Rb2Hf2O5 (C2/m)
functional: HSE06 hybrid DFT
total magnetic moment per formula unit: 0.00 μB

wakefieldite (yttrium orthovanadate)
functional: r2SCAN meta-GGA
total magnetization per formula unit: 0.00 μB

Mn2Pd3 (I4/mmm)
functional: revTPSS
total spin moment: 0.00 μB per formula unit

LiMgZrN2 (P3m1)
functional: r2SCAN meta-GGA
net moment per formula unit: 0.00 μB

Lu2TiO5 (P-1)
functional: r2SCAN meta-GGA
net moment: 0.00 μB/formula unit

RbWO3 (Pm-3m)
functional: r2SCAN meta-GGA
magnetic moment: 0.00 μB/formula unit

BiAlO3 (Pbam)
functional: optB86b-vdW
net moment per formula unit: 0.00 μB

AlTi3Mo2N3 (P4/mmm)
functional: r2SCAN meta-GGA
total magnetization per formula unit: 0.00 μB

Ni2BeSi2 (P-3m1)
functional: DFT (PBEsol)
magnetic moment: 0.00 μB/formula unit

ZnSnO2 (Pbca)
functional: HSE06 hybrid DFT
total magnetic moment: 0.00 μB/formula unit

Mg2MoO5 (C2/m)
functional: r2SCAN meta-GGA
net magnetisation: 0.00 μB per formula unit

MnFeGa (P4/mmm)
functional: r2SCAN meta-GGA
magnetic moment: 5.56 μB/formula unit

SbAsSe4 (C2/m)
functional: r2SCAN+rVV10
net moment: 0.00 μB/formula unit

KNd2CuS4 (Cmcm)
functional: r2SCANh
remark: 4f moments left out
net moment: 0.00 μB/formula unit

LiFe2O3 (P21)
functional: r2SCAN meta-GGA
magnetic moment: 0.00 μB per formula unit

RuCoSi2 (P21)
functional: DFT (PBEsol)
remark: other calculations of this phase find no net moment
net moment: 0.75 μB/formula unit